[r²SCAN] K2GeH2 in P-1, wavelength: 555, thickness: 200: variation of reflectance R with polarisation at 555 nm = 9 points